Calculated properties

Compound  Symmetry  Theory  Result
HgMgLi₂N₂  R3m  DFT-PBEsol  cell volume V (hexagonal axes) 209.8 Å³; number of atoms in the cell 18
MnCo₁₆Ge₇O₃₂  P1  DFT-HSE06  cell volume V (Z = 1) 577.9 Å³; volume per atom 10.32 Å³
CaNi2Ga2  Fmmm  MACE-MPA-0 (machine-learned potential)  cell volume V (Z = 4) 342.0 Å³; volume per atom 17.10 Å³
SnSi₄C₇  P6̄  GFN1-xTB (tight binding)  cell volume V (Z = 1) 159.9 Å³
MoHf  Fd3̄m  optB88-vdW  cell volume V 289.9 Å³; number of atoms in the cell 16
Y₄La₂O₉  C2/m  DFT-PBE  cell volume V 451.8 Å³; number of formula units Z 2
Ba3La3YO9  R3  DFT-PBEsol  cell volume V (hexagonal axes, 48 atoms) 895.3 Å³; volume per atom 18.65 Å³
Pd₂GdGe  Pnma  PBE+U  cell volume V (16 atoms) 303.0 Å³
SnNb₁₀Ta₂C₄P₇  P6̄m2  DFT-r2SCAN  cell volume V 352.6 Å³; number of atoms in the cell 24
CuTlRb₂F₆  Fm3̄m  DFT-r2SCAN  cell volume V (40 atoms) 684.0 Å³
K₂NH₅  Cm  DFT-r2SCAN  cell volume V 250.3 Å³; number of formula units Z 2
MoCaSrO₅  C2  DFT-r2SCAN  cell volume V (Z = 4) 416.3 Å³
MgBaNa₂PNO₈  P3  DFT-PBE  cell volume V 171.4 Å³; number of atoms in the cell 14
Cu₂SiO₄  I4₁/amd  r²SCAN+U  cell volume V (Z = 4) 287.0 Å³
ordered PbS₀.₅Se₀.₅  P4/mmm  DFT-PBE  cell volume V (4 atoms) 114.2 Å³; volume per atom 28.55 Å³
Li₃CdRh₂  Cmmm  DFT (LDA)  cell volume V (Z = 2) 165.3 Å³
InNaGeO₄  I4̄  DFT-PBEsol  cell volume V (14 atoms) 226.4 Å³; volume per atom 16.17 Å³
CdMg₂Sb₂  Ibca  r²SCANh  cell volume V 2380 Å³; number of formula units Z 16; volume per atom 29.75 Å³
ErRb₃O₃  C2/m  r²SCAN+rVV10  cell volume V 643.7 Å³; number of formula units Z 4; volume per atom 22.99 Å³
Li2O  Fm-3m  r²SCAN0  cell volume V (Z = 4) 93.48 Å³; volume per atom 7.790 Å³
Sn₂PbSSe₂  P3̄m1  DFT-PBE  cell volume V (Z = 1) 169.0 Å³
Pt10PbGe  Pmmm  DFT-r2SCAN  cell volume V (12 atoms) 190.5 Å³
KIBr₂  R3̄m  PBEsol+D4  cell volume V (hexagonal axes, 12 atoms) 403.0 Å³
SnNi₂La₂  Immm  PET-OMat-S (machine-learned potential)  cell volume V 225.1 Å³; number of formula units Z 2
ZrVSi2  Pmc21  DFT-PBEsol  cell volume V (8 atoms) 121.8 Å³
Cu₂NaKTe₂  P3̄m1  DFT-PBEsol  cell volume V 153.1 Å³; number of atoms in the cell 6
Fe2P-type barium chloride  -  PET-OMat-S+D3(BJ) (machine-learned potential)  cell volume V (Z = 3) 263.4 Å³; volume per atom 29.27 Å³
B2 AlCo  Pm-3m  vdW-DF-cx  cell volume V (Z = 1) 22.93 Å³
Ni₄Pt₃CoSi₈  Cm  DFT-PBEsol  cell volume V 414.0 Å³; number of formula units Z 2
NaWO3  Pm-3m  PET-MAD-S 1.6 (machine-learned potential)  cell volume V 58.43 Å³; number of atoms in the cell 5
Y₂OH₄  R3̄m  r²SCAN+D3(BJ)  cell volume V (hexagonal axes) 201.8 Å³; number of atoms in the cell 21; volume per atom 9.610 Å³
AlAg₇  Fmmm  EAM (force field)  cell volume V 543.0 Å³; number of formula units Z 4